First-principles data

orthorhombic Au₂Br₃Cs in Cmcm, orthorhombic by PBEsol → cell volume V 768.1 Å³, number of formula units Z 4, volume per atom 32.00 Å³
SrCaO2 in R-3m by PET-OMat-S (machine-learned potential) → unit-cell volume (hexagonal axes) 190.3 Å³, number of formula units Z 3
hexagonal CaCu₆Y₂ in P6/mmm, hexagonal by r2SCAN → conventional cell volume 166.6 Å³, number of formula units Z 1
rhombohedral CrS₃V in R3c, rhombohedral by r2SCAN+rVV10 → unit cell volume (hexagonal axes, Z = 6) 513.6 Å³
cristobalite-type AsBO₄ by LDA → unit-cell volume (Z = 2) 131.8 Å³
orthorhombic Ba₄O₁₀Sn₃ in Cmce, orthorhombic by r2SCAN → unit-cell volume 1112 Å³, number of formula units Z 4, volume per atom 16.35 Å³
CsZnInCl6 in P312 by LDA → cell volume V (Z = 1) 266.3 Å³, volume per atom 29.59 Å³
orthorhombic CoGe₅Ni₂Si in Imm2, orthorhombic by PBE → cell volume (Z = 2) 273.7 Å³